Calculated properties

With hybrid DFT (HSE06), we obtain for CuMn3Au8 (space group C2/m) (remark: doubtful: the cell and its end members may not have kept one structure) an enthalpy of mixing ΔH_mix from the I4/mmm end members Au2Cu and Au2Mn of 22.38 meV atom⁻¹.